DFT results

Within r²SCAN, triclinic LaY35Mo6O72 in P1 is found to have a conventional cell volume (114 atoms) of 1544 Å³. orthorhombic TiMn3P2 in Pmn2_1 was studied in r²SCAN, where its conventional cell volume equals 152.9 Å³ and its number of formula units Z equals 2. tetragonal PtCuAg2 in P4mm was studied in PBEsol, where its conventional cell volume equals 59.45 Å³ and its number of formula units Z equals 1. triclinic Bi3SbGe2O10 in P1 was studied in r²SCAN, where its conventional cell volume equals 234.0 Å³ and its number of formula units Z equals 1. fcc zirconium was studied in r²SCAN, where its conventional cell volume (4 atoms) equals 93.28 Å³. Ti3Bi2 in R-3m was studied in r2SCAN+rVV10, where its conventional cell volume (hexagonal axes, Z = 6) equals 631.2 Å³ and its volume per atom equals 21.04 Å³. monoclinic InV7O18 in C2 was studied in r2SCAN+U, where its conventional cell volume (Z = 2) equals 1108 Å³ and its volume per atom equals 21.30 Å³. Within r2SCAN+D3(BJ), rhombohedral YAuSTe in R-3m is found to have a conventional cell volume (hexagonal axes) of 633.9 Å³, a number of atoms in the cell of 24 and a volume per atom of 26.41 Å³. Within r2SCAN+rVV10, orthorhombic K2NaAlAs2 in Ibam is found to have a conventional cell volume of 638.6 Å³ and a number of formula units Z of 4. Within LDA, In3GaN4 in P-4m2 is found to have a conventional cell volume of 112.2 Å³, a number of atoms in the cell of 8 and a volume per atom of 14.02 Å³. Within r2SCAN+rVV10, Mn3CoSb5 in Cmc21 is found to have a conventional cell volume of 749.5 Å³ and a number of formula units Z of 4. Zr2Ta3Cr in R-3m was studied in r²SCAN, where its conventional cell volume (hexagonal axes) equals 340.4 Å³ and its number of formula units Z equals 3. Within r²SCAN, AgIn2SbTe2 in I-4m2 is found to have a conventional cell volume of 414.0 Å³, a number of formula units Z of 2 and a volume per atom of 34.50 Å³. Within r2SCAN+U, Ni6(P3O10)(P2O7)2 in P21/m is found to have a conventional cell volume (74 atoms) of 828.1 Å³. Within r²SCAN, tetragonal CuFeSb in P4/nmm is found to have a conventional cell volume (6 atoms) of 95.62 Å³. monoclinic Fr2SiSe4 in C2/m was studied in r2SCAN+rVV10, where its conventional cell volume (Z = 4) equals 1015 Å³ and its volume per atom equals 36.26 Å³. Within PET-OMat-S (machine-learned potential), tetragonal LuCu2Ni2In in P-4m2 is found to have a conventional cell volume of 176.7 Å³ and a number of formula units Z of 2. Rb2Ra2O3 in C2/m was studied in vdW-DF2, where its conventional cell volume equals 407.9 Å³, its number of formula units Z equals 2 and its volume per atom equals 29.14 Å³. TaNiTe2 in P21/c was studied in r2SCAN+rVV10, where its conventional cell volume (16 atoms) equals 362.7 Å³ and its volume per atom equals 22.67 Å³. Within PBEsol, Ti2CN in R-3m is found to have a conventional cell volume (hexagonal axes) of 115.0 Å³, a number of formula units Z of 3 and a volume per atom of 9.586 Å³. Within LDA, Sb2Ge3O9 in P63/m is found to have a conventional cell volume of 395.3 Å³, a number of atoms in the cell of 28 and a volume per atom of 14.12 Å³. orthorhombic Cs2CrI3Br in Fmm2 was studied in r2SCAN+U, where its conventional cell volume equals 1429 Å³, its number of atoms in the cell equals 28 and its volume per atom equals 51.04 Å³. cubic IrIn2 in Fm-3m was studied in vdW-DF-C09, where its conventional cell volume (12 atoms) equals 257.6 Å³ and its volume per atom equals 21.47 Å³. Within r²SCAN, tetragonal KLiAgSbS4 in P-42_1m is found to have a conventional cell volume (16 atoms) of 395.4 Å³.